Simulation summary

r²SCAN+U gives Cs2RbV3F12 [P-1, triclinic] a volume of 17 Å³/atom. GGA-PBEsol gives MgAg2GeS4 [I-4, tetragonal] a volume of 22 Å³/atom. r²SCAN gives CaPtCuAl5 [Imm2, orthorhombic] a colour CIELAB (L*) of 82, a colour CIELAB (a*) of -2, a colour CIELAB (b*) of -2 and a colour CIELAB (C*) of 3. r²SCAN+rVV10 gives BiCu3O2(SeO3)2I [Pmmn, orthorhombic] an electron mass (along a) of 1.1 m_e, an electron mass (along b) of 1.4 m_e and an electron mass (along c) of 4.3 m_e. r²SCAN predicts that the (10-10) surface of InNb6Te3Se5 [P-6] (another cut) has a surface energy of 0.6 J/m2. r²SCAN predicts that La3AgIn12 [P4/mmm, tetragonal] has a shear modulus of 23.1 GPa, a Young's modulus of 60.5 GPa, a Poisson ratio of 0.31, a density of 7.56 g/cm³, a hydrostatic bulk modulus of 53.4 GPa and a universal anisotropy index of 0.43. r²SCAN gives HfZr2Sb3 [Cmcm, orthorhombic] a hydrostatic bulk modulus of 95.3 GPa. GGA-PBEsol predicts that a neutral tungsten antisite on the titanium site in TiNbWAl [F-43m, cubic] (32 atoms per supercell, pure elements as reference) has a formation energy of 1.3 eV. r²SCAN+rVV10 gives Ba4Ta2O9(0001) covered by TiC(100) a shortest distance across of 3.15 Å and an interface dipole of 1.12 eV. r²SCAN+U gives RbNa2CeCl6 [R3, rhombohedral] a net magnetic moment of 0.1 μB/atom. r²SCAN+rVV10 gives Rb2PtAs2S6 [P-3, trigonal] a quadrupole coupling size (As) of 147 MHz, a highest NQR line (As) of 73.5 MHz, a field gradient Vzz (S) of -18.3 ×10²¹ V/m², a field gradient's asymmetry (S) of 0.67, a quadrupole coupling size (S) of 30.6 MHz and a highest NQR line (S) of 16.4 MHz. HSE gives K2Cu2SnTe4 [Fmm2, orthorhombic] a calculated band gap of 1.0 eV. r²SCAN+rVV10 with HSE06 band edges gives As vacancy in In2AsP [P-4m2] (in the growth that favours it most) (remark: further charges may be stable) a formation energy with Fermi level at valence band top (charge +3) of 1.54 eV, a formation energy with Fermi level at valence band top (charge +2) of 1.57 eV, a formation energy with Fermi level at valence band top (charge +1) of 1.29 eV, a formation energy with Fermi level at valence band top (charge 0) of 1.99 eV, a formation energy with Fermi level at valence band top (charge -1) of 2.53 eV and a formation energy with Fermi level at valence band top (charge -2) of 4.12 eV. r²SCAN gives CsIn(CO3)2 [R-3] an energy above hull of 0.0 meV/atom, a cohesive energy of 5.27 eV/atom and a density of 4.02 g/cm³. r²SCAN gives SmRe4Si2 [P4_2/mnm, tetragonal] a states at Fermi level with spin-orbit coupling of 0.50 per eV per atom. GGA-PBEsol predicts that Sn6S2OTe3 [C2/m, monoclinic] has a formation energy of -0.4 eV/atom. r²SCAN predicts that Ta2NbMo [Fm-3m, cubic] has a mean Bader charge (Ta) of 0.25 e, a mean Bader charge (Nb) of 0.18 e and a mean Bader charge (Mo) of -0.69 e. DD-r²SCANH gives CaMg3Nb2N6 [P1] a calculated band gap of 2.6 eV. HSE gives Hf on K's site in K2HfH6 [P-62m] a transition level above valence band (0/-1) of 4.50 eV and a transition level below conduction band (0/-1) of 0.39 eV. MACE-MPA-0 (machine-learned potential) gives the (100) face of YPdAs2 [P4/nmm, tetragonal] (12.0 Å thick layer) (remark: doubtful: the cells may differ in a second way, such as a distortion that only some of them made, so their differences needn't come from the stated change) a surface energy of 1.0 J/m2. r²SCAN gives Na2ZrTeO6 [R-3] a density of 4.99 g/cm³, an energy above competing phases of -29 meV/atom and a cohesive energy of 4.96 eV/atom. r²SCAN+rVV10 gives the (0001) face of ordered Ba0.5Ca0.5AgAs [P-3m1, trigonal] (a half-occupied layer of Ba termination above As, from the bulk band edges) (remark: The ionisation energy lies outside the usual range, so it may be wrong) a surface ionization energy of 1.4 eV. r²SCAN gives Ca2CuGe3 [Fmmm, orthorhombic] an elastic constant (C44) of 32.3 GPa, an elastic constant (C55) of 62.6 GPa and an elastic constant (C66) of 32.1 GPa. r²SCAN gives the 121Sb Mössbauer spectrum of Ag2Au6Sb [C2/m] an isomer shift against InSb (Sb) of -3.74 mm/s, a quadrupole coupling (Sb) of 4.17 mm/s, a field gradient Vzz (Sb) of -9.52 ×10²¹ V/m² and a field gradient's asymmetry (Sb) of 0.18.